Calculations on C4H6O2S2 [P-1] with PET-OMAD-S+D3(BJ) (machine-learned potential) yield a volume of the unit cell (Z = 2) of 277.9 Å³.
Calculations on FeSi-type PtAl with EAM (force field) yield a volume of the conventional unit cell of 122.5 Å³ and a number of formula units Z of 4.
Calculations on Ca2ScVO6 [P4/mmm] with PET-OMat-S (machine-learned potential) yield a cell volume V (10 atoms) of 123.0 Å³.
Calculations on Zn4SeTe3 [I-42m] with DFT-HSE06 yield a volume of the conventional unit cell of 438.5 Å³, a number of atoms in the cell of 16 and a volume per atom of 27.40 Å³.
With DFT-PBEsol, we obtain for CoGe2 (cobalt digermanide) [Cmce] a cell volume (Z = 8) of 337.7 Å³.
Calculations on Si4C3Ge [I-42m] with vdW-DF3-opt2 yield a cell volume (Z = 2) of 202.4 Å³.
Calculations on VMoO5(OH) [P1] with DFT-r2SCAN yield a volume of the unit cell of 108.0 Å³ and a number of atoms in the cell of 9.
Calculations on CsBaAsS4 [Pnma] with DFT-r2SCAN yield a volume of the unit cell (28 atoms) of 854.0 Å³.
With DFT-HSE06, we obtain for RhPdAg4 [Pmmm] a cell volume V of 99.08 Å³ and a number of atoms in the cell of 6.
With DFT-r2SCAN, we obtain for Pd6Se [Pnma] a cell volume of 446.3 Å³ and a number of atoms in the cell of 28.
With DFT-r2SCAN, we obtain for Sn2Mo15S19 [P63/m] a unit cell volume (72 atoms) of 1434 Å³ and a volume per atom of 19.91 Å³.
With BEEF-vdW, we obtain for TiOsGa2 [F-43m] a cell volume of 239.5 Å³, a number of formula units Z of 4 and a volume per atom of 14.97 Å³.